Calculated properties

Formula & Theory & C11 [GPa] & C12 [GPa] & C44 [GPa] \\
\hline
cubic Rb₂TiF₆ & DFT-r2SCAN & 29.2 & 14.5 & 8.5 \\